According to r2SCAN+rVV10, NiGe(001) [Pnma] grown on KNdS$_{2}$(10$\bar{1}$4) [R$\bar{3}$m] has a shortest distance across of 2.31 Å and an interface dipole of 1.50 eV. According to r2SCAN+rVV10, RuAl(100) [Pm$\bar{3}$m] grown on InSb(100) [F$\bar{4}$3m] has a shortest distance across of 2.54 Å and an interface dipole of 0.51 eV. At the r2SCAN+rVV10 level, Fm-3m HoS(100) on Fm-3m LiI(100) shows a shortest distance across of 2.46 Å and an interface dipole of 0.57 eV. At the r2SCAN+rVV10 level, TiSb$_{2}$(112) [I4/mcm] grown on CaSc$_{2}$O$_{4}$(100) [Pnma] shows a shortest distance across of 1.95 Å and an interface dipole of 2.04 eV. According to r2SCAN+rVV10, TiSi$_{2}$(010) [Cmcm] grown on ZrN(100) [Fm$\bar{3}$m] has a shortest distance across of 2.83 Å. According to r2SCAN+rVV10, HfC(100) [Fm$\bar{3}$m] grown on NaTmS$_{2}$(0001) [R$\bar{3}$m] has a shortest distance across of 2.50 Å and an interface dipole of 1.31 eV. According to r2SCAN+rVV10, MnSb(10$\bar{1}$0) [P6$_{3}$/mmc] grown on RbF(100) [Fm$\bar{3}$m] has a shortest distance across of 2.99 Å and an interface dipole of 0.90 eV. At the r2SCAN+rVV10 level, TiC(100) [Fm$\bar{3}$m] grown on Ag$_{3}$AsS$_{3}$(11$\bar{2}$0) [R3c] shows a shortest distance across of 2.20 Å and an interface dipole of -0.715 eV. At the r2SCAN+rVV10 level, AlAs(100) [F$\bar{4}$3m] grown on ZnSiAs$_{2}$(100) [I$\bar{4}$2d], coincidence cell 4 shows a shortest distance across of 2.39 Å and an interface dipole of 0.23 eV. At the r2SCAN+rVV10 level, ZrSi(001) [Cmcm] grown on Sc$_{2}$S$_{3}$(001) [Fddd] shows a shortest distance across of 2.52 Å and an interface dipole of -0.647 eV. At the r2SCAN+rVV10 level, NiGe(001) [Pnma] grown on BaO(100) [Fm$\bar{3}$m] shows a shortest distance across of 1.83 Å and an interface dipole of 2.86 eV. At the r2SCAN+rVV10 level, Ni$_{2}$Si(001) [Pnma] grown on GaSe(0001) [P$\bar{6}$m2] shows a shortest distance across of 2.40 Å and an interface dipole of 0.48 eV.